{"formula": "MnP-type PdSi", "sg": "Pnma", "xc": "DFT-r2SCAN", "elastic constant (C44) [GPa]": 84.2, "elastic constant (C55) [GPa]": 100, "elastic constant (C66) [GPa]": 81.2}
{"formula": "TbIr2Ge2", "sg": "P4/nmm, no. 129", "xc": "DFT-r2SCAN", "absorption of a small sphere in water (400 to 700 nm) [μm²/μm³]": 18, "absorption of a small sphere in water (700 to 1350 nm) [μm²/μm³]": 5.7}
{"formula": "La3SnO", "sg": "Pm-3m, no. 221", "xc": "DFT-r2SCAN", "formation energy [eV per atom]": -1.7}
{"formula": "CaLa2Te3", "sg": "P-3m1, no. 164", "xc": "DFT-HSE06", "calculated band gap [eV]": 0.0}
{"formula": "HgBeZn2S2Se2", "sg": "P2, no. 3", "xc": "MACE-MPA-0 (machine-learned potential)", "volume [Å³ per atom]": 22}
{"formula": "Cs4Au2HBr", "sg": "P2/m, no. 10", "xc": "r2SCAN+rVV10 shifted to the HSE06 gap", "refractive index at long wavelengths": 1.89, "electronic permittivity": 3.56, "refractive index at 589 nm": 1.99, "birefringence at long wavelengths": 0.006, "birefringence at 589 nm": 0.016, "Abbe number": 9.8}
{"formula": "RbTl2UCl8", "sg": "P2/m", "xc": "r2SCAN+rVV10", "energy above hull [meV/atom]": 73, "cohesive energy [eV/atom]": 3.60, "density [g/cm³]": 4.29, "formation energy with spin-orbit coupling [eV/atom]": -1.749}
{"formula": "L10 MgIn", "xc": "DFT-r2SCAN", "shear modulus [GPa]": 20, "Young's modulus [GPa]": 52}